Computed values

According to Hartree-Fock, K2ZnZrS4 (P2/m) has a unit cell volume (8 atoms) of 199.2 Å³. At the WC level, alpha-Ti (P63/mmc) shows a unit cell volume (2 atoms) of 33.42 Å³ and a volume per atom of 16.71 Å³. At the DFT-r2SCAN level, V$_{2}$B$_{3}$ (Cmcm, #63) shows a volume of the conventional unit cell of 164.6 Å³ and a number of atoms in the cell of 20. At the PET-OMAD-S (machine-learned potential) level, NaLiGa2S4 (I-4) shows a volume of the unit cell (16 atoms) of 342.7 Å³ and a volume per atom of 21.42 Å³. According to DFT-r2SCAN, CaIn2Ga2 (I4/mmm) has a cell volume V (10 atoms) of 237.1 Å³. According to DFT-PBEsol, NaSbSSe (R3m, #160) has a volume of the conventional unit cell (hexagonal axes, Z = 3) of 290.6 Å³. According to DFT-r2SCAN, Mo$_{2}$AlSiGe$_{2}$ (Amm2, #38) has a unit cell volume of 174.8 Å³, a number of formula units Z of 2 and a volume per atom of 14.57 Å³. According to DFT-PBEsol, NbNi (R-3m, #166) has a volume of the conventional unit cell (hexagonal axes, 6 atoms) of 85.03 Å³. At the DFT-PBE level, MoIr (P-6m2, #187) shows a volume of the unit cell (Z = 1) of 30.02 Å³. According to DFT-r2SCAN, Ag$_{2}$UO$_{4}$ (Cmce, #64) has a unit cell volume (28 atoms) of 412.7 Å³ and a volume per atom of 14.74 Å³. According to DFT-PBEsol, RuPtRhAl$_{3}$ (Amm2, #38) has a volume of the unit cell (12 atoms) of 168.2 Å³. At the r2SCAN+rVV10 level, Tl$_{8}$TeCl$_{6}$ (R-3, #148) shows a conventional cell volume (hexagonal axes, 45 atoms) of 1466 Å³ and a volume per atom of 32.58 Å³. According to DFT-HSE06, HfRhIn$_{5}$ (P4/mmm, #123) has a unit-cell volume of 150.5 Å³, a number of atoms in the cell of 7 and a volume per atom of 21.50 Å³. At the PET-OMat-S (machine-learned potential) level, hcp cobalt shows a unit cell volume of 21.58 Å³, a number of atoms in the cell of 2 and a volume per atom of 10.79 Å³. According to HSE12s, Lu$_{3}$Pd$_{6}$Ag$_{2}$Au (C2/m, #12) has a cell volume V (Z = 2) of 419.5 Å³. At the DFT-PBE level, NbZrSnO$_{6}$ (P3m1, #156) shows a unit-cell volume (Z = 1) of 102.8 Å³. At the HISS level, BaCaZn$_{2}$Ge$_{2}$ (Imm2, #44) shows a unit cell volume of 601.4 Å³, a number of atoms in the cell of 24 and a volume per atom of 25.06 Å³. According to rVV10, PbSnS$_{2}$ (P2$_{1}$/c, #14) has a unit cell volume (16 atoms) of 427.3 Å³. According to r2SCAN+rVV10, GeB$_{4}$O$_{8}$ (Ccce, #68) has a volume of the conventional unit cell of 664.6 Å³ and a number of formula units Z of 4. According to vdW-DF3-opt2, Ba$_{3}$ThSe$_{7}$ (Imm2, #44) has a unit cell volume of 685.1 Å³ and a number of formula units Z of 2. At the DFT-r2SCAN level, NiPtCo6 (P4/nmm) shows a unit cell volume of 183.3 Å³, a number of formula units Z of 2 and a volume per atom of 11.46 Å³. According to optB88-vdW, rock-salt SrTe (Fm-3m) has a volume of the conventional unit cell of 299.0 Å³ and a number of formula units Z of 4. According to PET-OMAD-S (machine-learned potential), La$_{2}$CuAl$_{7}$ (P4mm, #99) has a conventional cell volume (Z = 1) of 197.2 Å³. At the r2SCAN+rVV10 level, Rb$_{2}$HfCl$_{4}$Br$_{2}$ (I4/mmm, #139) shows a volume of the conventional unit cell of 534.5 Å³, a number of atoms in the cell of 18 and a volume per atom of 29.70 Å³. At the r2SCAN+rVV10 level, Ba$_{2}$Mg$_{3}$CdSb$_{4}$ (C222, #21) shows a conventional cell volume (20 atoms) of 609.2 Å³. At the SCAN+rVV10 level, Ti$_{3}$Pt$_{3}$Sn$_{2}$Si (P3m1, #156) shows a unit cell volume of 164.8 Å³ and a number of formula units Z of 1. According to r2SCAN+rVV10, NaPrSnSe3 (P3m1) has a unit-cell volume of 166.3 Å³, a number of formula units Z of 1 and a volume per atom of 27.72 Å³. According to r2SCAN+SOC, AlLaPt (P4/nmm) has a unit cell volume of 132.6 Å³ and a number of formula units Z of 2. According to SevenNet-l3i5 (machine-learned potential), Mg$_{2}$CdZnO$_{4}$ (P4mm, #99) has a volume of the unit cell of 88.41 Å³ and a number of atoms in the cell of 8. According to DFT-r2SCAN, AgAu$_{3}$Hg$_{4}$SeS$_{3}$ (P1, #1) (remark: doubtful: it relaxed to a cell whose proportions differ from the given one's by over 8%) has a volume of the conventional unit cell (Z = 1) of 303.8 Å³ and a volume per atom of 25.32 Å³. According to DFT-HSE06, KAlS2 (C2) has a unit cell volume of 494.0 Å³ and a number of atoms in the cell of 16. At the DFT-r2SCAN level, NaPtTl$_{2}$F$_{6}$ (I4/mmm, #139) shows a volume of the unit cell of 317.3 Å³, a number of atoms in the cell of 20 and a volume per atom of 15.86 Å³.